Computed values

According to r2SCAN meta-GGA, AgIn [P21/m] has an interband part of Im ε(ω) at a photon energy of 3 eV of 6.5 and an interband part of Im ε(ω) at a photon energy of 5 eV of 2.3.
According to r2SCAN meta-GGA, CaAg3Au [I4mm] has an interband part of Im ε(ω) at a photon energy of 0.5 eV of 79, an interband part of Im ε(ω) at a photon energy of 0.75 eV of 29, an interband part of Im ε(ω) at a photon energy of 1 eV of 20, an interband part of Im ε(ω) at a photon energy of 1.25 eV of 17, an interband part of Im ε(ω) at a photon energy of 1.5 eV of 13 and an interband part of Im ε(ω) at a photon energy of 2 eV of 13.
At the r2SCAN meta-GGA level, BaIr2GaSi [P4/nmm] shows an interband part of Im ε(ω) at a photon energy of 3 eV of 14 and an interband part of Im ε(ω) at a photon energy of 5 eV of 6.1.
At the r2SCAN meta-GGA level, LaIrSn2 [Immm] shows an interband part of Im ε(ω) at a photon energy of 0.5 eV of 39, an interband part of Im ε(ω) at a photon energy of 0.75 eV of 31, an interband part of Im ε(ω) at a photon energy of 1 eV of 25, an interband part of Im ε(ω) at a photon energy of 1.25 eV of 19, an interband part of Im ε(ω) at a photon energy of 1.5 eV of 17 and an interband part of Im ε(ω) at a photon energy of 2 eV of 15.